{"compound": "Ba3Bi4Ca4S2Sr", "space_group": "#38", "method": "PBEsol", "unit cell volume [Å³]": 973.0, "number of formula units Z": 2}
{"compound": "Cu3Se2Te", "space_group": "#156", "method": "PBEsol", "unit cell volume [Å³]": 244.1, "number of formula units Z": 2}
{"compound": "MgO2S2Zn3", "space_group": "#5", "method": "HSE06", "unit cell volume [Å³]": 250.6, "number of formula units Z": 2}
{"compound": "dicobalt silicide (Co2Si)", "space_group": "#194", "method": "PBEsol", "unit cell volume (6 atoms) [Å³]": 62.49}
{"compound": "AlHf2Ti", "space_group": "#123", "method": "r2SCAN", "unit cell volume (4 atoms) [Å³]": 75.88}
{"compound": "Hg3Zn2Te5", "space_group": "C2", "method": "r2SCAN", "unit cell volume [Å³]": 649.3, "number of formula units Z": 2}
{"compound": "scandium aluminate (ScAlO3)", "space_group": "#148", "method": "r2SCAN", "unit cell volume (hexagonal axes, Z = 6) [Å³]": 302.1}
{"compound": "Nb2O5", "space_group": "Fdd2", "method": "PBEsol", "remark": "doubtful", "unit cell volume [Å³]": 1350, "number of formula units Z": 8}
{"compound": "lithium indium telluride (LiInTe2)", "space_group": "#166", "method": "r2SCAN+SOC", "unit cell volume (hexagonal axes) [Å³]": 330.1, "number of atoms in the cell": 12}
{"compound": "germanium dioxide (GeO2)", "space_group": "#14", "method": "HSE06", "unit cell volume [Å³]": 602.6, "number of formula units Z": 22}
{"compound": "Co2MnPb3", "space_group": "#65", "method": "PBEsol", "unit cell volume (Z = 2) [Å³]": 224.9, "volume per atom [Å³]": 18.74}
{"compound": "Sr2HfNbO6", "space_group": "P4/mmm", "method": "SevenNet-0 (machine-learned potential)", "unit cell volume [Å³]": 139.7, "number of formula units Z": 1}
{"compound": "ClNSW", "space_group": "#5", "method": "r2SCAN+rVV10", "unit cell volume (Z = 4) [Å³]": 304.2}
{"compound": "MoSi6TaW", "space_group": "#107", "method": "r2SCAN", "unit cell volume [Å³]": 247.3, "number of formula units Z": 2, "volume per atom [Å³]": 13.74}
{"compound": "WO3", "space_group": "P4/nmm", "method": "r2SCAN", "unit cell volume [Å³]": 111.5, "number of formula units Z": 2}
{"compound": "HfTi7N8", "space_group": "P2/m", "method": "GFN1-xTB (tight binding)", "unit cell volume [Å³]": 147.9, "number of formula units Z": 1}
{"compound": "Zn5S4Se", "space_group": "Imm2", "method": "PBEsol", "unit cell volume [Å³]": 395.6, "number of formula units Z": 2, "volume per atom [Å³]": 19.78}
{"compound": "Au5GeMg", "space_group": "#123", "method": "r2SCAN", "unit cell volume [Å³]": 127.3, "number of atoms in the cell": 7}
{"compound": "CsCl-type RhZr", "method": "revPBE", "unit cell volume [Å³]": 36.25, "number of formula units Z": 1, "volume per atom [Å³]": 18.13}
{"compound": "Si2Ta2Ti", "space_group": "#127", "method": "SOGGA11", "unit cell volume [Å³]": 159.8, "number of formula units Z": 2}
{"compound": "AsGa2P", "space_group": "#166", "method": "GFN1-xTB (tight binding)", "unit cell volume (hexagonal axes) [Å³]": 227.8, "number of atoms in the cell": 12}
{"compound": "Zn2TeS", "space_group": "P4/mmm", "method": "PBEsol", "unit cell volume (4 atoms) [Å³]": 77.94}
{"compound": "MoSi5C6", "space_group": "P3m1", "method": "AM05", "unit cell volume [Å³]": 128.3, "number of formula units Z": 1}
{"compound": "AlNaS2", "space_group": "#140", "method": "r2SCAN+rVV10", "unit cell volume [Å³]": 311.4, "number of atoms in the cell": 16}
{"compound": "C10H16ClN3O3", "space_group": "#2", "method": "r2SCAN+rVV10", "unit cell volume (Z = 2) [Å³]": 584.8}
{"compound": "AuKTe", "space_group": "#72", "method": "r2SCAN", "unit cell volume [Å³]": 843.1, "number of formula units Z": 8}
{"compound": "GaNbNi2", "space_group": "#123", "method": "PBE", "unit cell volume (Z = 1) [Å³]": 53.62, "volume per atom [Å³]": 13.40}
{"compound": "Ge2MoNi2Pd", "space_group": "#99", "method": "r2SCAN", "unit cell volume [Å³]": 81.34, "number of atoms in the cell": 6}
{"compound": "As4GaIn4P", "space_group": "#44", "method": "HSE06", "unit cell volume [Å³]": 534.9, "number of formula units Z": 2}
{"compound": "Rh3Tl2S2", "space_group": "R-3m", "method": "r2SCAN", "unit cell volume (hexagonal axes) [Å³]": 394.6, "number of atoms in the cell": 21}
{"compound": "NbPt2", "space_group": "Immm", "method": "WC", "unit cell volume [Å³]": 93.83, "number of atoms in the cell": 6}
{"compound": "LaO4RbTi", "space_group": "#107", "method": "PBEsol", "unit cell volume [Å³]": 227.0, "number of formula units Z": 2}